DFT results

Crystal & Space group & Method & Result \\
\hline
TiMoNi6 & Pmm2 & r2SCAN & Ti-site V$_{zz}$ 1.41 ×10²¹ V/m²; η$_{Q}$(Ti) 0.00; Ti quadrupolar coupling magnitude 8.42 MHz; highest nuclear quadrupole resonance frequency of titanium 1.81 MHz; Mo-site V$_{zz}$ 2.95 ×10²¹ V/m²; η$_{Q}$(Mo) 0.29 \\
TbAg3(CN)6·3H2O & P63/mcm & r2SCAN+rVV10 & H-site V$_{zz}$ 3.92 ×10²¹ V/m²; η$_{Q}$(H) 0.14; H quadrupolar coupling magnitude 0.271 MHz; highest nuclear quadrupole resonance frequency of hydrogen 0.213 MHz \\
KAgHfCl6 & P-31c & r2SCAN+rVV10 & Hf-site V$_{zz}$ -1.32 ×10²¹ V/m²; η$_{Q}$(Hf) 0.00; Hf quadrupolar coupling magnitude 108 MHz; highest nuclear quadrupole resonance frequency of hafnium 23.1 MHz; Cl-site V$_{zz}$ 5.79 ×10²¹ V/m²; η$_{Q}$(Cl) 0.69 \\
monoclinic Cs$_{2}$AgHg$_{2}$Br$_{8}$ & C2/m & r2SCAN+rVV10 & Cs-site V$_{zz}$ -4.29 ×10²¹ V/m²; η$_{Q}$(Cs) 0.47; Cs quadrupolar coupling magnitude 0.356 MHz; highest nuclear quadrupole resonance frequency of cesium 0.074 MHz; η$_{Q}$(Ag) 0.11 \\
tetragonal Mg$_{2}$NiAu$_{4}$ & I4/mmm & r2SCAN & Mg-site V$_{zz}$ 1.66 ×10²¹ V/m²; η$_{Q}$(Mg) 0.39; Mg quadrupolar coupling magnitude 7.97 MHz; highest nuclear quadrupole resonance frequency of magnesium 2.32 MHz \\
orthorhombic manganese(III) fluoride & Pbam & r2SCAN+U & Mn-site V$_{zz}$ 4.30 ×10²¹ V/m²; η$_{Q}$(Mn) 0.95; Mn quadrupolar coupling magnitude 34.3 MHz; highest nuclear quadrupole resonance frequency of manganese 9.14 MHz \\
CuScSnSe3 & Cmcm & r2SCAN & Cu-site V$_{zz}$ 1.01 ×10²¹ V/m²; η$_{Q}$(Cu) 0.14; Cu quadrupolar coupling magnitude 5.35 MHz; highest nuclear quadrupole resonance frequency of copper 2.69 MHz; Sc-site V$_{zz}$ 0.84 ×10²¹ V/m²; η$_{Q}$(Sc) 0.98 \\
MnGaAm3S7 & P63 & r2SCAN & Mn-site V$_{zz}$ -0.43 ×10²¹ V/m²; η$_{Q}$(Mn) 0.00; Mn quadrupolar coupling magnitude 3.40 MHz; highest nuclear quadrupole resonance frequency of manganese 1.02 MHz; Ga-site V$_{zz}$ -0.47 ×10²¹ V/m²; η$_{Q}$(Ga) 0.00 \\
BaCaPt2Sn4 & Amm2 & r2SCAN & Ba-site V$_{zz}$ -9.12 ×10²¹ V/m²; η$_{Q}$(Ba) 0.91; Ba quadrupolar coupling magnitude 52.1 MHz; highest nuclear quadrupole resonance frequency of barium 29.4 MHz; Ca-site V$_{zz}$ -1.68 ×10²¹ V/m²; η$_{Q}$(Ca) 0.80 \\
rhombohedral cesium gadolinium sulfate & R32 & r2SCAN & Cs-site V$_{zz}$ 7.63 ×10²¹ V/m²; η$_{Q}$(Cs) 0.00; Cs quadrupolar coupling magnitude 0.633 MHz; highest nuclear quadrupole resonance frequency of cesium 0.136 MHz; Gd-site V$_{zz}$ -14.1 ×10²¹ V/m²; η$_{Q}$(Gd) 0.00 \\
monoclinic Y$_{2}$Pd$_{2}$Si & C2/c & r2SCAN & Si-site V$_{zz}$ -1.16 ×10²¹ V/m²; η$_{Q}$(Si) 0.97 \\
hexagonal Sc$_{3}$SbN$_{2}$ & P6$_{3}$/mmc & r2SCAN & Sb-site V$_{zz}$ -28.1 ×10²¹ V/m²; η$_{Q}$(Sb) 0.00; Sb quadrupolar coupling magnitude 369 MHz; highest nuclear quadrupole resonance frequency of antimony 111 MHz; N-site V$_{zz}$ 0.27 ×10²¹ V/m²; η$_{Q}$(N) 0.00 \\
rhombohedral Y$_{2}$NiCoO$_{6}$ & R-3 & r2SCAN+U & Co-site V$_{zz}$ 12.9 ×10²¹ V/m²; η$_{Q}$(Co) 0.00; Co quadrupolar coupling magnitude 131 MHz; highest nuclear quadrupole resonance frequency of cobalt 28.1 MHz; O-site V$_{zz}$ 9.13 ×10²¹ V/m²; η$_{Q}$(O) 0.27 \\
orthorhombic Hf$_{4}$SiN$_{2}$ & Cmcm & r2SCAN & Si-site V$_{zz}$ -2.14 ×10²¹ V/m²; η$_{Q}$(Si) 0.90; N-site V$_{zz}$ -1.80 ×10²¹ V/m²; η$_{Q}$(N) 0.75; N quadrupolar coupling magnitude 0.888 MHz; highest nuclear quadrupole resonance frequency of nitrogen 0.833 MHz \\
rhombohedral Ca$_{2}$InN & R-3m & r2SCAN & Ca-site V$_{zz}$ 0.77 ×10²¹ V/m²; η$_{Q}$(Ca) 0.00; Ca quadrupolar coupling magnitude 0.759 MHz; highest nuclear quadrupole resonance frequency of calcium 0.163 MHz; In-site V$_{zz}$ -9.91 ×10²¹ V/m²; η$_{Q}$(In) 0.00 \\
triclinic FeZrF$_{6}$ & P-1 & r2SCAN+U & Fe-site V$_{zz}$ 19.8 ×10²¹ V/m²; η$_{Q}$(Fe) 0.03; Zr-site V$_{zz}$ 2.96 ×10²¹ V/m²; η$_{Q}$(Zr) 0.19; Zr quadrupolar coupling magnitude 12.6 MHz; highest nuclear quadrupole resonance frequency of zirconium 3.75 MHz \\
orthorhombic lanthanum nitride & Pmmn & r2SCAN & La-site V$_{zz}$ 0.98 ×10²¹ V/m²; η$_{Q}$(La) 0.12; La quadrupolar coupling magnitude 4.90 MHz; highest nuclear quadrupole resonance frequency of lanthanum 1.05 MHz; N-site V$_{zz}$ 0.23 ×10²¹ V/m²; η$_{Q}$(N) 0.33 \\
double perovskite Sr$_{2}$CrSbO$_{6}$ & I4/m & r2SCAN+U & Sr-site V$_{zz}$ -3.71 ×10²¹ V/m²; η$_{Q}$(Sr) 0.00; Sr quadrupolar coupling magnitude 27.3 MHz; highest nuclear quadrupole resonance frequency of strontium 4.56 MHz; Cr-site V$_{zz}$ 0.56 ×10²¹ V/m²; η$_{Q}$(Cr) 0.00 \\
tetragonal Ti$_{2}$IrIn & P4/mmm & r2SCAN & Ti-site V$_{zz}$ 1.23 ×10²¹ V/m²; η$_{Q}$(Ti) 0.00; Ti quadrupolar coupling magnitude 7.35 MHz; highest nuclear quadrupole resonance frequency of titanium 1.57 MHz; In-site V$_{zz}$ -10.8 ×10²¹ V/m²; η$_{Q}$(In) 0.00 \\
tetragonal Pd$_{3}$CuAu$_{12}$ & P4/mmm & r2SCAN & Cu-site V$_{zz}$ -0.02 ×10²¹ V/m² \\
cubic NiInCr$_{4}$S$_{8}$ & F-43m & r2SCAN & Ni-site V$_{zz}$ -16.8 ×10²¹ V/m²; η$_{Q}$(Ni) 0.00; Ni quadrupolar coupling magnitude 65.9 MHz; highest nuclear quadrupole resonance frequency of nickel 32.9 MHz; In-site V$_{zz}$ 2.32 ×10²¹ V/m²; η$_{Q}$(In) 0.00 \\
Mn2OF3 & Cmcm & r2SCAN+U & O-site V$_{zz}$ -10.0 ×10²¹ V/m²; η$_{Q}$(O) 0.20; O quadrupolar coupling magnitude 6.19 MHz; highest nuclear quadrupole resonance frequency of oxygen 1.84 MHz \\
orthorhombic LuSc$_{2}$Pd$_{4}$Si$_{4}$ & Immm & r2SCAN & Lu-site V$_{zz}$ -5.32 ×10²¹ V/m²; η$_{Q}$(Lu) 0.76; Lu quadrupolar coupling magnitude 449 MHz; highest nuclear quadrupole resonance frequency of lutetium 90.3 MHz; Sc-site V$_{zz}$ 0.97 ×10²¹ V/m²; η$_{Q}$(Sc) 0.55 \\
monoclinic PbNp$_{2}$O$_{8}$ & C2/m & r2SCAN & Pb-site V$_{zz}$ -16.9 ×10²¹ V/m²; η$_{Q}$(Pb) 0.09; Np-site V$_{zz}$ -113 ×10²¹ V/m²; η$_{Q}$(Np) 0.96 \\